Compound & Space group & System & Functional & Result & lab value \\
\hline
V4SrO10 & P-1, no. 2 & - & r2SCAN+DMFT at 600 K & magnetic-ion contribution to the states at the poorer edge of the DMFT gap (0 if there is no gap or a wide band sets it) 44 % & - \\
calcite-type gallium borate & - & -0.8% strain applied along the [0001] axis & GGA-PBEsol & lowest Γ-point phonon frequency excluding acoustic modes (imaginary reported as negative) 216.7 cm^-1; mean κ_lat (T = 300 K) 17.68 W/(m·K); κL perpendicular to c at 300 K 17.32 W/(m·K); κph ∥ c at 300 K 18.40 W/(m·K); orientation-averaged phonon thermal conductivity at 300 K for isotopically pure material 17.98 W/(m·K) & - \\
UZnSbO6 & P-31c, no. 163 & - & r2SCAN+U & cell volume per atom 12.3 A^3/atom & - \\
Ba5Pu3O12 & P-62m & - & HSE & calculated single-spin-channel band gap 4.41 eV & - \\
Sn2Ni7SiP2 & I4/mmm, no. 139 & - & HSE & calculated band gap Eg 0.00 eV & - \\
Mo2VNb & Fm-3m, no. 225 & - & r²SCAN & spectral reflectance R(λ) at 450 nm 59 %; spectral reflectance R(λ) at 550 nm 61 %; spectral reflectance R(λ) at 633 nm 59 %; spectral reflectance R(λ) at 650 nm 59 % & - \\
CuAu-ordered AlGaN2 & - & - & r²SCAN & band gap pressure coefficient 37.8 meV/GPa; calculated ∂Eg/∂(ln V) -7.71 eV; calculated volume deformation potential of the minimum direct band gap -7.71 eV; bulk modulus of elasticity 204 GPa & Al0.5Ga0.5N (alloy, P63mc): pressure slope of the gap 40 meV/GPa \\
Nb2Sr4O9 & P1, no. 1 & - & HSE & calculated min. direct gap 3.44 eV; calculated SOC-corrected band gap 3.31 eV & - \\